First-principles data

r2SCAN+rVV10 run on Ba1 Pt1 Sr3 in Cmc2₁ finished: bulk modulus K = 15 GPa
r2SCAN+rVV10 run on C₁₅H₁₆O₂S₂ in P-1 finished: hull distance = 165 meV atom⁻¹, cohesive energy = 4.84 eV/atom, crystal density = 1.47 g/cm3
PBEsol+D3 run on Ba1 I6 Sr1 Tl2 in R3, uniaxial strain ε = +3% along [0001] (remark: doubtful: it relaxed to a cell whose proportions differ from the given one's by over 8%) finished: average volume per atom = 45.4 Å^3/atom
r2SCAN+rVV10 run on Br3 Re1 in R-3m finished: slope of ω(P) for the highest-energy phonon = 2.0 cm-1/GPa, mode Grüneisen parameter of the highest-frequency phonon = 0.09, lowest mode Grüneisen constant from 50 cm-1 upwards = -0.2, bulk modulus of elasticity = 13 GPa
r²SCAN run on Cu3 Pt1 Rh1 in C2/m finished: N_4d(EF) of Rh in states/(eV·Rh atom) = 1.56, N_5d(EF) of Pt in states/(eV·Pt atom) = 0.57, N_3d(EF) of Cu in states/(eV·Cu atom) = 0.16
HSE06+BSE run on Mn1 O8 Zr3 in R-3m, lattice parameters set to MnRh₃O₈ values finished: exciton binding energy (lowest direct state) = 1.401 eV
r²SCAN run on Al1 Co8 in I4/mmm finished: average Bader volume of Co = 11.8 Å3, average Bader volume of Al = 5.7 Å3
r2SCAN+U run on As1 Ca2 Ni1 O6 in P2₁/m finished: Néel temperature TN = 122 K, mean-field critical temperature = 251 K, paramagnetic Curie–Weiss temperature = 188 K, width of the magnon spectrum = 238 meV, maximum magnon velocity = 25 km s⁻¹, slowest magnon speed = 9.4 km s⁻¹